Computed values

Q: What does PBEsol+DMFT give for CoAl7 [Fm-3m]?
A: The electronic specific heat coefficient Cel/T is 10.784 mJ/(mol K²).